At the HSE06 hybrid DFT level, Ta₃In (space group Pm3̄n) shows a unit-cell volume (Z = 2) of 148.8 Å³ and a volume per atom of 18.59 Å³.
At the r2SCAN0 level, rock-salt caesium fluoride shows a unit-cell volume of 214.3 Å³ and a number of formula units Z of 4.
At the r2SCAN meta-GGA level, Y12Co5Ga (space group Immm) shows a unit-cell volume of 880.6 Å³ and a number of atoms in the cell of 36.
According to DFT-LDA, LaB₂C₂ (space group P4/mbm) has a unit-cell volume (10 atoms) of 111.1 Å³.
According to r2SCAN+D4, Ga₂Al₂N₃As (space group Cmm2) has a unit-cell volume (16 atoms) of 212.2 Å³.
At the GGA-PBEsol level, Mg5OSe4 (space group I-4m2) shows a unit-cell volume (20 atoms) of 438.7 Å³ and a volume per atom of 21.93 Å³.
At the r2SCAN meta-GGA level, scandium orthovanadate (ScVO₄) (space group P2/c) shows a unit-cell volume (12 atoms) of 122.4 Å³.
According to HSE06 hybrid DFT, Cs₂LuScTe₄ (space group R3̄m) has a unit-cell volume (hexagonal axes) of 894.4 Å³ and a number of formula units Z of 3.
At the r2SCAN+U level, ZnVO3 (space group Cmcm) shows a unit-cell volume (Z = 4) of 278.6 Å³.
At the r2SCAN+U level, CaNi₄O₈ (space group R3̄m) shows a unit-cell volume (hexagonal axes) of 464.9 Å³ and a number of atoms in the cell of 39.
According to r2SCAN meta-GGA, Al₂GaAs₃ (space group R3) has a unit-cell volume (hexagonal axes) of 822.6 Å³, a number of atoms in the cell of 36 and a volume per atom of 22.85 Å³.
At the r2SCAN meta-GGA level, YMgRh (space group Pnma) shows a unit-cell volume (Z = 4) of 246.7 Å³.
According to DFT-LDA, TiZrCN (space group P4/mmm) has a unit-cell volume (4 atoms) of 43.70 Å³.
At the rev-vdW-DF2 level, Ge₂Ga₂Te₅ (space group P3̄m1) shows a unit-cell volume of 243.5 Å³ and a number of formula units Z of 1.
According to GGA-PBEsol, Pd₅CuP (space group P4/mmm) has a unit-cell volume (7 atoms) of 99.65 Å³.
According to DFT-LDA, Ga₄PAsSb₂ (space group Cm) has a unit-cell volume of 394.6 Å³ and a number of formula units Z of 2.
At the SG4 level, Ru₃Co₂RhAl₆ (space group Cmmm) shows a unit-cell volume (Z = 2) of 302.5 Å³.
According to r2SCAN+rVV10, Li₂CaNpBr₈ (space group P1̄) has a unit-cell volume (Z = 1) of 367.8 Å³.
At the GGA-PBE level, MgZnO₂ (space group R3̄m) shows a unit-cell volume (hexagonal axes) of 118.6 Å³ and a number of formula units Z of 3.
At the PET-MAD-S 1.6 (machine-learned potential) level, AlIn₂Ga₃As₆ (space group P31m) shows a unit-cell volume (12 atoms) of 296.0 Å³.
At the GGA-PBEsol level, HfSi2O6 (space group C222) shows a unit-cell volume of 306.2 Å³, a number of atoms in the cell of 18 and a volume per atom of 17.01 Å³.
According to r2SCAN meta-GGA, Cu3FeS4 (space group I-42m) has a unit-cell volume (Z = 2) of 281.9 Å³ and a volume per atom of 17.62 Å³.
According to EAM (force field), NiTi (space group P21/m) (remark: doubtful: it relaxed to a cell whose proportions differ from the given one's by over 8%) has a unit-cell volume (Z = 2) of 56.92 Å³.
At the r2SCAN+rVV10 level, K₂LiScI₂Br₄ (space group I4/m) shows a unit-cell volume of 623.1 Å³, a number of formula units Z of 2 and a volume per atom of 31.16 Å³.
At the r2SCAN meta-GGA level, Ti₆CrMn₅ (space group Cmmm) (remark: doubtful) shows a unit-cell volume of 339.1 Å³ and a number of formula units Z of 2.
According to HSE06 hybrid DFT, CsKSeS (space group P3m1) has a unit-cell volume (4 atoms) of 154.5 Å³.
According to GGA-PBEsol, NaScS₂ (space group P6₃/mmc) has a unit-cell volume of 158.9 Å³ and a number of formula units Z of 2.
According to PET-OMat-S (machine-learned potential), Mg₂Cu (space group P3̄m1) has a unit-cell volume (Z = 2) of 111.0 Å³.
According to PET-OMat-S (machine-learned potential), MoRh₂Cu (space group Pmmm) has a unit-cell volume of 55.69 Å³, a number of atoms in the cell of 4 and a volume per atom of 13.92 Å³.
At the r2SCAN+rVV10 level, niobium oxide trichloride (NbOCl₃) (space group P4̄2₁m) shows a unit-cell volume (20 atoms) of 455.8 Å³ and a volume per atom of 22.79 Å³.
According to GGA-PBEsol, GdSnS (space group P4/nmm) has a unit-cell volume (6 atoms) of 162.4 Å³ and a volume per atom of 27.07 Å³.
According to DFT-LDA, Mg3CdO4 (space group C2/m) has a unit-cell volume of 163.5 Å³, a number of atoms in the cell of 16 and a volume per atom of 10.22 Å³.